At the r2SCAN level, La₂TiIr₄Si₃ (space group P4̄m2, #115) shows an interband imaginary permittivity ε″ at 3 eV of 17 and an interband imaginary permittivity ε″ at 5 eV of 10. According to r2SCAN, Sr₃Zn₂P₄ (space group C2/m, #12) (at 300 K) has an upper cut-off frequency enclosing 50% of the integrated spectral thermal conductivity κ(ω) for 100 nm grains of 65 cm⁻¹ and an upper cut-off frequency enclosing 90% of the integrated spectral thermal conductivity κ(ω) for 100 nm grains of 150 cm⁻¹. At the r2SCAN level, CaLa4Si3O13 (space group P63) shows a shear modulus of 54.4 GPa, an E of 142 GPa, a Poisson's ratio of 0.31, a density of 5.12 g/cm3, a hydrostatic bulk modulus of 121 GPa and a universal elastic anisotropy index of 0.10. According to LDA, Ti3Pt12Cu (space group P4/mmm) has a DOS within ~0.4 eV of E_F of 0.592 states/eV per atom. At the PBEsol level, super-Cmcm InSb (+2.4% uniaxial strain along [100]) shows a unit-cell parameter a of 6.165 Å, a cell parameter along the b axis of 6.216 Å, a cell parameter along the c axis of 17.27 Å, a density of 7.124 g/cm3, a mean NN distance of 3.001 Å and a distance from indium to the closest atom in its first coordination shell of 3.013 Å. Measurements on unstrained InSb (F-43m) find a density of 5.775 g/cm³ (298 K). According to r2SCAN, LiB₁₃C₂ (space group Imma, #74) has a high-frequency edge of the phonon DOS of 1720 cm⁻¹, a highest LO phonon frequency at Γ of 1720 cm⁻¹, a centroid of the phonon DOS of 707 cm⁻¹, a Debye temperature from the mean phonon frequency of 1355 K, a largest gap in the phonon spectrum of 493 cm⁻¹ and a zero-point vibrational energy of 131.4 meV/atom. According to r²SCAN+rVV10, Y₂CuSiI₂ (space group P3m1, #156) has a ΔH_f of -1.19 eV per atom. At the G0W0@r²SCAN level, Bi₂OF₃ (space group Pn3̄m, #224) shows a band narrowing at E_F from r2SCAN to G0W0 of -1 %, an occupied quasiparticle bandwidth from one-shot GW on r2SCAN of 1.10 eV and a Fermi-level renormalisation factor Z from single-shot GW on r²SCAN of 0.64.